## pyrite-type CdS2 [Pa-3, #205], missing sulfur atom, at the chemical potential limit most favorable to the defect
r2SCAN with HSE06 band edges results
formation energy E_f of the defect with charge 0 for a Fermi level at the top of the valence band: 0.84 eV
formation energy E_f of the defect with charge -1 for a Fermi level at the top of the valence band: 3.08 eV
formation energy E_f of the defect with charge -2 for a Fermi level at the top of the valence band: 4.35 eV
formation energy E_f of the defect with charge -3 for a Fermi level at the top of the valence band: 5.75 eV